When Al5P3O3 [Pmm2] is calculated with SOGGA, the computed E_gap is 0.49 eV.
We ran GW (G₀W₀@r²SCAN) on zircon-type YAsO4 [I41/amd] (start: r²SCAN) and found that its computed E_gap is 7.27 eV.
When Hg3ZnSe3Te [Pm] is calculated with r2SCAN meta-GGA, the computed E_gap is 0.00 eV.
When InAl3P2Sb2 [R3m] is calculated with N12-SX, the computed E_gap is 1.35 eV.